Computed values

WNbO5 [I4mm, No. 107] by MACE-MPA-0 (machine-learned potential) -> cell volume 268.7 Å³, number of formula units Z 2
CuZnYSi2 [I-4m2, No. 119] by MS2 -> unit-cell volume 161.2 Å³, number of formula units Z 2, volume per atom 16.12 Å³
GaLaSi2 [P-3m1, No. 164] by HSE06 -> cell volume (Z = 2) 172.5 Å³
NiIrPt2Si4 [Pm, No. 6] by r²SCAN -> unit-cell volume (8 atoms) 112.8 Å³
cubic SrTiO3 [Pm-3m] by PBEsol -> unit cell volume (Z = 1) 59.00 Å³
Ga2TeF4 [P4/nmm, No. 129] by r2SCAN+rVV10 -> cell volume 251.4 Å³, number of atoms in the cell 14
Ge2BiSc3Te8 [Pm, No. 6] by rev-vdW-DF2 -> unit cell volume 419.7 Å³, number of formula units Z 1
Y2C3O9 [Cm, No. 8] by HSE06 -> cell volume V 330.7 Å³, number of atoms in the cell 28
ZrCaN2 [I4_1/amd, No. 141] by r²SCAN -> cell volume 210.5 Å³, number of formula units Z 4
PrTa2Si2C [P4/mmm] by r²SCAN -> unit cell volume (Z = 1) 104.1 Å³
ordered Rb0.25Li0.75US3 [Im-3, No. 204] by r²SCAN -> unit cell volume (40 atoms) 959.2 Å³
In2Cu2SeSTe2 [C2, No. 5] by MACE-MPA-0+D3(BJ) (machine-learned potential) -> unit cell volume 419.2 Å³, number of formula units Z 2, volume per atom 26.20 Å³
Ca3SrSiGe [P1, No. 1] by PBEsol -> cell volume V 677.5 Å³, number of formula units Z 4
Fe2Sr2OS2Br2 [I4/mmm, No. 139] by HSE12 -> volume of the unit cell (Z = 2) 377.7 Å³
Al5Ga3Sb7As [R3m, No. 160] by MACE-MPA-0 (machine-learned potential) -> unit cell volume (hexagonal axes) 1392 Å³, number of formula units Z 3, volume per atom 28.99 Å³
AgScO [P4/nmm, No. 129] by r²SCAN -> volume of the unit cell (6 atoms) 94.44 Å³
AlGaSe3 [Cm, No. 8] by MACE-MPA-0 (machine-learned potential) -> conventional cell volume (Z = 4) 462.3 Å³
TiK2Cl4F [P4/mmm, No. 123] by r2SCAN+U+rVV10 -> unit cell volume (Z = 1) 205.0 Å³
Ga2Hf6N [P-3m1, No. 164] by TM -> cell volume (Z = 1) 160.6 Å³, volume per atom 17.85 Å³
ferberite (WFeO4) by PBE+D3 (remark: D3 may have made this false) -> unit cell volume (12 atoms) 133.8 Å³
Rh2Sb [Fm-3m, No. 225] by r2SCAN+D3(BJ)-ATM -> unit cell volume (12 atoms) 213.5 Å³
BiLaS [P4/nmm, No. 129] by PET-MAD-S 1.6 (machine-learned potential) -> volume of the conventional unit cell 170.6 Å³, number of atoms in the cell 6
PtTeSe [P-3m1] by r2SCAN+D3(BJ) -> unit-cell volume 272.1 Å³, number of atoms in the cell 12
Ti6PdN4 [Cmcm, No. 63] by r²SCAN -> cell volume V (Z = 4) 499.8 Å³
Cu2TmDyO4 [P-3m1, No. 164] by r²SCAN -> volume of the unit cell (Z = 1) 119.3 Å³, volume per atom 14.91 Å³
NbTiC2 [R-3m] by PET-OMat-S (machine-learned potential) -> unit cell volume (hexagonal axes, Z = 3) 129.8 Å³, volume per atom 10.82 Å³
Al2CuCl8 [P2_1/c, No. 14] by r2SCAN+U+rVV10 -> unit cell volume (Z = 2) 556.6 Å³
TaNb2W3 [P4/mmm] by vdW-DF3-opt2 -> cell volume (6 atoms) 99.99 Å³, volume per atom 16.66 Å³
InRaGeH [P3m1, No. 156] by r²SCAN -> unit cell volume (Z = 1) 101.9 Å³, volume per atom 25.47 Å³
Li2Na3SbO5 [Cm, No. 8] by r²SCAN -> volume of the conventional unit cell 263.3 Å³, number of atoms in the cell 22, volume per atom 11.97 Å³
In2ScYN4 [P4mm, No. 99] by HSE06 -> unit-cell volume 102.1 Å³, number of atoms in the cell 8
Sn4PbS2Te3 [I4/mmm, No. 139] by PET-MAD-S 1.6 (machine-learned potential) -> volume of the unit cell (20 atoms) 605.7 Å³